Simulation summary

Rb4La3BiS8 (R-3m) by r2SCAN+rVV10 → volume per atom 30 Å³/atom
RbY$_{2}$CuTe$_{4}$ (Cmcm, no. 63) by r2SCAN+rVV10 → volume per atom 32 Å³/atom